With PBEsol, we obtain for Co2Cu (space group P4/mmm) (remark: another spin order may be lower) a magnetic moment per formula unit of 3.60 μB. Calculations on Cu2BeSiTe4 (space group I-4) with HSE06+D3 yield a magnetic moment per formula unit of 0.00 μB. With PBE, we obtain for lanthanum oxyselenide (space group Pnma) a magnetic moment per formula unit of 0.00 μB. Calculations on Ba8MgCr2TiRu4O24 (space group P4/mmm) with r2SCAN yield a magnetic moment per formula unit of 6.0 μB. Calculations on KCeVWO6 (space group Cm) with r²SCAN+U yield a magnetic moment per formula unit of 0.00 μB. Calculations on MgCoZn (space group Imma) with r2SCAN yield a magnetic moment per formula unit of 0.00 μB. With r²SCAN+rVV10, we obtain for BeCN2 (space group Pc) a magnetic moment per formula unit of 0.00 μB. With r²SCAN+rVV10, we obtain for Rb2Nb2O5S (space group P4mm) a magnetic moment per formula unit of 0.00 μB. Calculations on Zr3Fe3NiGe2 (space group P-62m) with r2SCAN yield a magnetic moment per formula unit of 7.35 μB. With r2SCAN, we obtain for Hg3CdSb4 (space group Pc) a magnetic moment per formula unit of 0.00 μB. Calculations on CdZn(CO3)2 (space group P-1) with r2SCAN yield a magnetic moment per formula unit of 0.00 μB. With HSEsol, we obtain for Mg2Pt2SnO6(OH)4 (space group R-3) a magnetic moment per formula unit of 0.00 μB. With HSE06, we obtain for CoPdAu2In (space group P3m1) (remark: not the ground state) a magnetic moment per formula unit of 2.15 μB. With r2SCAN, we obtain for TaIr (space group Pmma) a magnetic moment per formula unit of 0.00 μB. With r2SCAN, we obtain for ReSiO4 (space group Cmcm) a magnetic moment per formula unit of 0.00 μB. With r2SCAN, we obtain for Hf8GeSi7 (space group P-1) a magnetic moment per formula unit of 0.00 μB. With LDA, we obtain for CaMnSi (space group P4/nmm) (remark: other calculations of this phase find no net moment) a magnetic moment per formula unit of 2.09 μB. Calculations on Cu2BiO4 (space group I41/a) with LDA yield a magnetic moment per formula unit of 0.00 μB. Calculations on Sr2GdReO6 (space group Fm-3m) with PBE+U (remark: another spin order may be lower) yield a magnetic moment per formula unit of 9.0 μB. With r2SCAN, we obtain for Sc5Co2Ga (space group I4/mcm) a magnetic moment per formula unit of 0.00 μB. Calculations on potassium dicyanamide (space group Cm) with r²SCAN+rVV10 yield a magnetic moment per formula unit of 0.00 μB. With r2SCAN, we obtain for Ba8Sc3HfTa4O24 (space group Pm-3m) a magnetic moment per formula unit of 0.00 μB. With r2SCAN, we obtain for W4MoC5 (space group Amm2) a magnetic moment per formula unit of 0.00 μB. Calculations on FePd3Ni2 (space group Cmmm) with LDA yield a magnetic moment per formula unit of 5.38 μB. With rSCAN, we obtain for HfTi2VO8 (space group P2) (remark: another spin order may be lower) a magnetic moment per formula unit of 1.00 μB. With r2SCAN, we obtain for Sr3P4 (space group Fdd2) a magnetic moment per formula unit of 0.00 μB. Calculations on SrPt3Cu2 (space group P6/mmm) with r²SCAN+rVV10 yield a magnetic moment per formula unit of 0.00 μB. With r2SCAN, we obtain for Ge7CF32 (space group I-43m) a magnetic moment per formula unit of 0.00 μB. With PBEsol, we obtain for Ir8Fe (space group I4/mmm) a magnetic moment per formula unit of 1.39 μB. With r2SCAN, we obtain for DyRhTe (space group F-43m) (remark: 4f moments left out) a magnetic moment per formula unit of 0.00 μB. With r²SCAN+U+rVV10, we obtain for MnH2I4 (space group P-1) a magnetic moment per formula unit of 0.00 μB. Calculations on FeB (space group Cmcm) with r2SCAN yield a magnetic moment per formula unit of 2.06 μB.